Simulation summary

According to HISS+SOC, the (001) surface of In3BiSe (P21/m) (9.6 Å film) has a theoretical band-gap energy of 0.00 eV.